First-principles data

When Pt$_3$Te$_2$ (space group Cmcm, #63) is calculated with DFT (r2SCAN), the unit-cell volume is 406.3 Å³ and the number of formula units Z is 4.

We ran DFT (r2SCAN) on Sc$_2$PtPdGa$_4$ (space group Amm2, #38) and found that its unit-cell volume is 268.9 Å³ and its number of atoms in the cell is 16.